Simulation summary

[r²SCAN+rVV10] CuTeSeCl [P21/c]: heat capacity at 50 K and constant volume = 40.0 J/(mol K), heat capacity at 100 K and constant volume = 71.6 J/(mol K), heat capacity at 200 K and constant volume = 90.8 J/(mol K), heat capacity at 298 K and constant volume = 95.6 J/(mol K), heat capacity at 600 K and constant volume = 98.8 J/(mol K), heat capacity at 1000 K and constant volume = 99.2 J/(mol K)